HSE06 hybrid DFT run on strontium zirconium palladium oxide Sr2ZrPdO6 (Fm-3m, #225) finished: energy of formation = -2.5 eV per atom
DFT (PBEsol) run on potassium yttrium iron oxide KY2FeO6 (R-3, #148) finished: lowest optical phonon at the zone centre (negative if imaginary) = 96.21 cm⁻¹
r2SCAN+U+rVV10 run on cerium nickel bromide CeNiBr6 (P-31m, #162) finished: Curie Weiss temperature = -1.6 K
r2SCAN with HSE06 band edges run on Bi2Ti4O11 (C2/c), interstitial Bi (remark: further charges may be stable) finished: transition level above valence band (+3/+1) = 3.14 eV, transition level below conduction band (+3/+1) = 0.45 eV
r2SCAN meta-GGA run on LaAgGa6 intermetallic (P4/mmm, #123) finished: absorption of a small sphere in water (400 to 700 nm) = 11 μm²/μm³, absorption of a small sphere in water (700 to 1350 nm) = 4.2 μm²/μm³
r2SCAN+rVV10 run on silver lead chloride Ag2Pb5Cl12 (C2/m, #12) finished: band centre from the valence band top (filled shells, Cl 3p) = -2.98 eV
r2SCAN meta-GGA run on calcium ruthenium boride CaRu2B2 (I4/mmm, #139) finished: interband ε2 (0.5 eV) = 28, interband ε2 (0.75 eV) = 15, interband ε2 (1 eV) = 9.9, interband ε2 (1.25 eV) = 8.4, interband ε2 (1.5 eV) = 7.6, interband ε2 (2 eV) = 9.8
r2SCAN+rVV10 run on C6H7BrN2O3Pb (P2_1/c, #14), (100) surface, Br termination above H, from the bulk band edges finished: surface electron affinity = 4.2 eV
DFT-LDA run on yttrium bromide YBr3 (Pmmn, #59) finished: calculated band gap = 2.9 eV
r2SCAN meta-GGA run on U6Mn intermetallic (I4/mcm, #140) finished: states at Fermi level with spin-orbit coupling = 1.92 per eV per atom
r2SCAN+rVV10 run on BaPt2SnBi intermetallic (P2_1/m, #11) finished: electrons per atom (filled shells, Sn 5p) = 2.9, band centre from the Fermi level (filled shells, Sn 5p) = -3.37 eV, electrons per atom (filled shells, Bi 6s) = 1.8, band centre from the Fermi level (filled shells, Bi 6s) = -11.19 eV, electrons per atom (filled shells, Bi 6p) = 3.5, band centre from the Fermi level (filled shells, Bi 6p) = -3.38 eV
r2SCAN meta-GGA run on La2Ir4Sn3Sb (P-4m2), 121Sb Mössbauer spectrum finished: isomer shift against InSb (Sb) = 2.20 mm/s, quadrupole coupling (Sb) = 4.01 mm/s, field gradient Vzz (Sb) = -9.14 ×10²¹ V/m², field gradient's asymmetry (Sb) = 0.00
strained cells' levels (r2SCAN, without spin-orbit coupling) run on silver tin chloride Ag2SnCl6 (Pnnm, #58), temperature: 900, bands: hse06, carriers: holes, doping: 19 finished: holes' deformation potential = 3.2 eV
HSE06 with spin–orbit coupling run on KAlP4O12 (C2/m), holes (remark: The holes are so heavy that they may hop rather than move in bands, which the calculation assumes) finished: Seebeck coefficient at 900 K (doping 1e+18 per cm³) = 773 μV/K, Seebeck coefficient at 900 K (doping 1e+19 per cm³) = 575 μV/K, Seebeck coefficient at 900 K (doping 1e+20 per cm³) = 376 μV/K, Seebeck coefficient at 900 K (doping 1e+21 per cm³) = 177 μV/K
HSE06 hybrid DFT run on ordered Ba0.25Sr0.75O (Pm-3m, #221) finished: calculated band gap = 3.9 eV
r2SCAN with HSE06 band edges run on lithium aluminum fluoride Li3AlF6 (Pna2_1, #33), Be on the Al site (remark: further charges may be stable) finished: transition level above valence band (0/-1) = 3.98 eV, transition level below conduction band (0/-1) = 6.72 eV